At the HSE06 hybrid DFT level, monoclinic K2SrPuO4 (#10) shows a calculated lowest direct bandgap of 3.47 eV.
According to PBEsol on HSE06 bands + SOC, electron carriers in tetragonal GaAlSb2 (#115) has a carrier drift mobility in the a direction at 300 K of 3600 cm² V⁻¹ s⁻¹ and a carrier drift mobility in the c direction at 300 K of 4100 cm² V⁻¹ s⁻¹.
At the r²SCAN+rVV10 level, triclinic C30H14CuF8O4 (#2) shows a calculated E_gap of 1.75 eV.
At the r²SCAN+rVV10 level, tetragonal Cs2PdI2Cl4 (#139) shows a root-mean-square displacement of cesium along the c axis at 298 K of 0.157 Å, a root mean square atomic displacement (Cs, ⊥ c, 298 K) of 0.172 Å, a root-mean-square displacement of palladium along the c axis at 298 K of 0.111 Å, a root mean square atomic displacement (Pd, ⊥ c, 298 K) of 0.120 Å, a root-mean-square displacement of iodine along the c axis at 298 K of 0.125 Å and a root mean square atomic displacement (I, ⊥ c, 298 K) of 0.154 Å.
According to r2SCAN meta-GGA, Sc2Ni3Al (P63/mmc) has a ρ × λ (worst axis) of 17.2 ×10⁻¹⁶ Ω m².
According to r2SCAN meta-GGA, triclinic Cs2K2Cd3O5 (#2) has a formation enthalpy of -1.28 eV/atom.
According to HSE06 hybrid DFT, a (11-20)-oriented surface of trigonal InAl3N2P2 (#156) (3.5 Å film) has a calculated E_gap of 2.63 eV.
According to r²SCAN with HSE06 band edges, a F substitutional on O (FO) in M-yttrium orthotantalate (#15) (site 8f at 0.16 0.29 0.66) has a PL FWHM (300 K, hole capture, initial charge 0) of 0.69 eV.